Calculated properties

SrFe2Si2 [I4/mmm] | DFT-PBE | volume of the conventional unit cell 171.6 Å³ | number of formula units Z 2 | volume per atom 17.16 Å³
Au3Pd [I4/mmm] | DFT (LDA) | volume of the conventional unit cell 127.8 Å³ | number of atoms in the cell 8
Pb7C3 [Imm2] | DFT (LDA) | volume of the conventional unit cell 474.3 Å³ | number of formula units Z 2 | volume per atom 23.72 Å³
CuPbH6 [R-3m] | PET-OMat-S (machine-learned potential) | volume of the conventional unit cell (hexagonal axes) 226.3 Å³ | number of formula units Z 3 | volume per atom 9.429 Å³